First-principles data

CsRb2MgBr5 in Immm
functional: DD-r2SCANH+SOC
calculated smallest direct gap: 6.798 eV